Simulation summary

formula  symmetry  case  method  remark  result
Ga2In3As5  R3m, No. 160  +3% biaxial strain in the (0001) plane  SevenNet-l3i5 (machine-learned potential)  -  lowest optical phonon at the zone centre (negative if imaginary) 35.49 cm⁻¹
Pd5Mg  Cmmm, No. 65  -  hybrid DFT (HSE06)  -  lowest optical phonon at the zone centre (negative if imaginary) 112.0 cm⁻¹
BiMn2  P4/nmm, No. 129  -  DFT (PBEsol)  not the ground state  lowest optical phonon at the zone centre (negative if imaginary) 72.36 cm⁻¹
CaPdRuGe2  I-4m2  -  DFT (PBEsol)  -  lowest optical phonon at the zone centre (negative if imaginary) 138.9 cm⁻¹
MgNbGa2  P4/mmm  -  DFT-LDA  -  lowest optical phonon at the zone centre (negative if imaginary) 145.9 cm⁻¹
Ca3Al4Zn2  P-62m  -  DFT (PBEsol)  -  lowest optical phonon at the zone centre (negative if imaginary) 112.2 cm⁻¹; resistivity from phonons at 300 K (in the basal plane) 31.30 μΩ cm; resistivity from phonons at 300 K (along c) 16.47 μΩ cm; electron-phonon coupling constant λ 0.268; electrons' mean free path at 300 K 8.603 nm
Hg2Mg2S3Se  R3m, No. 160  -  DFT (PBEsol)  -  lowest optical phonon at the zone centre (negative if imaginary) 19.55 cm⁻¹
GaIn3As4  P-4m2, No. 115  -  hybrid DFT (HSE06)  -  lowest optical phonon at the zone centre (negative if imaginary) 50.91 cm⁻¹
TiNH  F-43m, No. 216  -  hybrid DFT (HSE06)  -  lowest optical phonon at the zone centre (negative if imaginary) 88.60 cm⁻¹
CdHf2C  R-3m, No. 166  -  DFT (PBEsol)  -  lowest optical phonon at the zone centre (negative if imaginary) 76.74 cm⁻¹
RuCo2Ni2  R-3m  -  DFT (r2SCAN)  -  lowest optical phonon at the zone centre (negative if imaginary) 81.43 cm⁻¹
Pd2LaGeSi  I4mm, No. 107  -  hybrid DFT (HSE06)  -  lowest optical phonon at the zone centre (negative if imaginary) 80.29 cm⁻¹
1T-HfS2  P-3m1  -  rVV10  -  lowest optical phonon at the zone centre (negative if imaginary) 136.4 cm⁻¹; mean lattice thermal conductivity at 300 K 10.37 W/(m K); lattice thermal conductivity across the c axis at 300 K 14.00 W/(m K); lattice thermal conductivity along the c axis at 300 K 3.111 W/(m K); mean lattice thermal conductivity at 300 K with a single isotope of each element 10.43 W/(m K)
Mg3HgSe4  P-43m  +0.8% biaxial strain in the (111) plane  DFT (r2SCAN)  -  lowest optical phonon at the zone centre (negative if imaginary) 41.81 cm⁻¹; mean lattice thermal conductivity at 300 K 3.522 W/(m K); lattice thermal conductivity across the c axis at 300 K 3.509 W/(m K); lattice thermal conductivity along the c axis at 300 K 3.548 W/(m K); mean lattice thermal conductivity at 300 K with a single isotope of each element 3.623 W/(m K)
Al4Cu5W  P4/mmm, No. 123  -  DFT (PBEsol)  -  lowest optical phonon at the zone centre (negative if imaginary) 68.88 cm⁻¹
CB4Cl6O  R3m, No. 160  -  SevenNet-0+D3(BJ) (machine-learned potential)  -  lowest optical phonon at the zone centre (negative if imaginary) -26.45 cm⁻¹
CdZrZn2  P4/mmm  -  hybrid DFT (HSE06)  -  lowest optical phonon at the zone centre (negative if imaginary) 86.52 cm⁻¹
Zn2Hg2S3Te  P3m1, No. 156  -  DFT (r2SCAN)  -  lowest optical phonon at the zone centre (negative if imaginary) 16.34 cm⁻¹
GeS  Cmcm  -  r2SCAN+rVV10  -  lowest optical phonon at the zone centre (negative if imaginary) 17.95 cm⁻¹
Zn2Hg2MgTe5  I-4m2, No. 119  -  DFT (PBEsol)  -  lowest optical phonon at the zone centre (negative if imaginary) 19.46 cm⁻¹
PtSO4  I-4, No. 82  -  DFT (PBEsol)  -  lowest optical phonon at the zone centre (negative if imaginary) 172.4 cm⁻¹; mean electronic relative permittivity 4.825; mean lattice thermal conductivity at 300 K 18.25 W/(m K); lattice thermal conductivity across the c axis at 300 K 24.84 W/(m K); mean lattice thermal conductivity at 300 K with a single isotope of each element 18.32 W/(m K); long-wavelength refractive index (mean over directions) 2.196
2H-AlCuO2  P6_3/mmc, No. 194  +0.8% biaxial strain in the (10-10) plane  HSEsol  -  lowest optical phonon at the zone centre (negative if imaginary) 76.05 cm⁻¹
InSrClBr2  P2_1/m, No. 11  +1.2% biaxial strain in the (001) plane  DFT (PBEsol)  -  lowest optical phonon at the zone centre (negative if imaginary) 28.10 cm⁻¹; mean electronic relative permittivity 4.024; long-wavelength refractive index (mean over directions) 2.006
L12 Ni3Ge  -  +1.6% uniaxial strain along [111]  DFT (r2SCAN)  -  lowest optical phonon at the zone centre (negative if imaginary) 159.0 cm⁻¹